Computed values

formula, symmetry, case, theory, workfunction [eV]
RhIn2, P4/mmm, "(100) surface, ending in half a plane of In over RhIn", r²SCAN, 4.17
Sc4OsPt3(110), P4/mmm, -, r²SCAN, 3.92
Ti3In(100), I4/mmm, 8.0-Å-thick slab, r²SCAN, 3.99
calcium tetraboride(001), P4/mbm, "top layer a half-occupied layer of Ca, then B", r²SCAN, 2.87